First-principles data

- LaNiF7 (space group P2_1/c, monoclinic): r²SCAN+U cell volume V 508.0 Å³, number of atoms in the cell 36